DFT results

TiSnO4 (Cm), Fe on Sn's site, site 2a at 0.68 0 0.65 by r²SCAN with HSE06 band edges (remark: further charges may be stable) -> emission linewidth at 300 K for electron capture by the 0 charge state 0.72 eV
Sr2CaBiN (P4/mmm) by r²SCAN+rVV10 (remark: without LO-TO splitting) -> maximum zone-center phonon frequency (no LO-TO splitting) 277 cm-1
In2Se3 (Imm2) by r²SCAN+rVV10 -> root-mean-square displacement of In along one axis at 298 K 0.128 angstrom, root-mean-square displacement of Se along one axis at 298 K 0.134 angstrom
Cs2KBiF6 (Fm-3m) by GW (G0W0@r²SCAN) -> calculated smallest direct gap 8.46 eV, QP renormalization factor Z_VBM 0.81, Z_CBM 0.87, calculated fundamental gap including spin–orbit effects 7.41 eV, calculated smallest direct gap including spin–orbit coupling (SOC) 7.41 eV
Ba2MgC6O6N6 (R-3) by r2SCAN -> shear modulus G 34.6 GPa, elastic modulus 89.4 GPa, lateral contraction ratio ν 0.29, crystal density 3.83 g/cc, bulk modulus 64.5 GPa, universal elastic anisotropy index 4.3
LaZrIn2 (P4/mmm) by r2SCAN -> DOS at E_F 0.77 per eV per atom
AuCrI4 (C2/c) by r²SCAN+U+rVV10 -> net magnetic moment μ 0.50 Bohr magnetons per atom
ordered Sc0.25Al0.75N (Cm), Sc-on-Al antisite defect, Wyck. 2a, frac. coords. 0.75 0 0.42 by HSE06 -> acceptor ionization energy (0/1−) 4.99 eV, (0/1−) defect level below the bottom of the conduction band 0.04 eV
Ta2NbRu (P4/mmm) by r2SCAN -> imaginary part of the interband dielectric function at 0.5 eV 68, imaginary part of the interband dielectric function at 0.75 eV 61, imaginary part of the interband dielectric function at 1 eV 41, imaginary part of the interband dielectric function at 1.25 eV 33, imaginary part of the interband dielectric function at 1.5 eV 33, imaginary part of the interband dielectric function at 2 eV 38
fluorite-type PtSn2 (Fm-3m) by SCAN -> average DOS within approximately ±0.2 eV of the Fermi level 0.307 states/eV per atom, mean magnitude of the group velocity on the Fermi surface 9.121 10⁵ m/s
CaPdGaGe2 (I4mm) by r2SCAN (remark: metallic, and in good metals electrons carry most of the heat) -> ratio of bulk modulus to shear modulus 3.30, longitudinal wave velocity 4.32 km/s, shear-wave speed c_s 2.01 km/s, mean sound speed 2.26 km/s, θ_Debye 249 K, minimum lattice thermal conductivity κ_min 0.64 W/(m K)
Cd2Zn4S2TeSe3 (C2) by MGGAC -> directional harmonic mean hole mass ⟨1/m_h*⟩⁻¹ 0.395 m0
rhombohedral perovskite LaAlO3, native La interstitial by HSE06 -> (3+/2+) defect level above the top of the valence band 4.01 eV, (3+/2+) defect level below the bottom of the conduction band 1.43 eV, (2+/0) defect level above the top of the valence band 4.88 eV, (2+/0) defect level below the bottom of the conduction band 0.55 eV
LaCu2Au4 (I4/mmm) by r2SCAN -> occupation n_5d per La atom 2.3, normalized first moment of the occupied La 5d projected density of states about E_F -3.49 eV, occupation n_4f per La atom 0.2, normalized first moment of the occupied La 4f projected density of states about E_F -3.05 eV, occupation n_3d per Cu atom 9.8, normalized first moment of the occupied Cu 3d projected density of states about E_F -2.31 eV
Zn2In2Sn (P4/mbm) by r2SCAN -> ε_1 at 633 nm -42, Im(ε) at 633 nm 19
Na2Cu2ZrS4 (C2/m) by HSE06 -> calculated smallest direct gap 0.73 eV, calculated fundamental gap including spin–orbit effects 0.73 eV, calculated smallest direct gap including spin–orbit coupling (SOC) 0.73 eV
Sc6RhTe2 (P-62m), (21-30) facet by r2SCAN -> surface energy σ 0.94 J m-2
ordered Hf0.5Zr0.5S2 (C2/m) by r²SCAN+rVV10 -> phonon cut-off frequency ν_max 348 cm-1, frequency of the uppermost LO branch as q → 0 342 cm-1, first moment of the normalized phonon density of states 216 cm-1, θ_D (from mean phonon frequency) 414 K, largest phonon band gap 0 cm-1, zero-point energy 40.1 meV/atom
KTl2TiCl6 (P-1) by r²SCAN+U+rVV10 -> Ti-projected spin moment magnitude from a calculation with spin-orbit coupling 0.83 μB, total spin moment M_spin with spin–orbit coupling (SOC) 1.00 μB per formula unit
ScOCl, Te substitutional on Cl in a sheet, substituted fraction x = 1/8 by PBEsol (remark: doubtful) -> ionisation energy 6.31 eV
glassy Zr0.69Si0.25Hf0.06Ox by r²SCAN with HSE06's shift (remark: a learned potential made the glass) -> calculated band gap energy by the Tauc method 5.262 eV, n(633 nm) 2.044
Sr8P5F (I-4) by r²SCAN with spin–orbit coupling -> intrinsic a-axis conductivity normalised by the relaxation time τ at 900 K 0.00089 ×10¹⁸ per Ω m s, c-axis electrical conductivity per relaxation time σ/τ of the undoped material at 900 K 0.0019 ×10¹⁸ per Ω m s
NaTi2O2(AsO4) (C2/c) by r2SCAN -> occupation n_3d per Ti atom 2.0, band center ε_3d − E_VBM of occupied Ti states -3.36 eV, occupation n_4s per As atom 1.4, band center ε_4s − E_VBM of occupied As states -6.82 eV, occupation n_4p per As atom 1.6, band center ε_4p − E_VBM of occupied As states -4.12 eV
Ag2MgSnS4 (P-42m), self-trapped hole by r2SCAN (remark: no self-trapped carrier was found) -> self-trapping energy 0.00 eV
La2NiPdSb2 (P-6m2) by r2SCAN -> Ni–Sb nearest-neighbor distance 2.62 angstrom, Pd–Sb nearest-neighbor distance 2.62 angstrom, La–Ni nearest-neighbor distance 3.34 angstrom
Cs4BiCu6SbF22 (Cm) by HSE06 -> crystal density 4.59 g/cc, energy above the convex hull of competing phases 17 meV/atom
CoPt5 (C2/m) by r2SCAN -> net magnetic moment μ 0.67 Bohr magnetons per atom
RbTl2PuCl8 (P2/m) by r²SCAN+rVV10 -> Pu–Cl nearest-neighbor distance 2.60 angstrom, Tl–Cl nearest-neighbor distance 2.85 angstrom, Rb–Cl nearest-neighbor distance 3.31 angstrom
ordered In0.2Al0.8As0.4Sb0.6 (Cm), ε_[010] = +2%, uniaxial by HSE06 -> atomic volume 27.8 Å³ per atom
Y3Sn2 (P4/mbm) by r2SCAN -> slope of ln(magnetic moment) vs. ln(volume) 0.02, bulk modulus 65.7 GPa
MnZn3 (P6_3/mmc) by r2SCAN -> largest atomic magnetic moment 3.75 μB, volume magnetization μ_0M 0.76 T, magnitude of the spin polarization at the Fermi level 33 %, energetic preference for ferromagnetism over the lowest-lying alternative ordering 24 meV per magnetic atom [observed: MnZn3 (α): ordered moment 2.5 μB (for Mn, neutron diffraction)]
tetragonal SrRuO3 (I4/mcm) by r2SCAN -> Ru quadrupolar coupling constant C_Q (absolute value) 12.7 MHz, highest pure quadrupole resonance frequency of ruthenium 3.81 MHz